Computed values

When tetragonal Hf2TiN3 (space group #139) is calculated with r²SCAN+DMFT at 600 K, paramagnetic, the effective mass enhancement from dynamical mean-field theory is 1.19, the DMFT instantaneous local magnetic moment is 1.464 μB and the paramagnetic DMFT band gap is 0.0 eV. We ran r²SCAN+DMFT at 600 K, paramagnetic on cubic perovskite BaNbO3 (space group Pm-3m) and found that its effective mass enhancement from dynamical mean-field theory is 1.26, its electronic specific heat coefficient γ per formula unit from dynamical mean-field theory is 4.3 mJ/(mol K²), its maximum persistent local magnetic moment along one axis in the paramagnetic state (DMFT) is 0.20 μB and its paramagnetic DMFT band gap is 0.0 eV.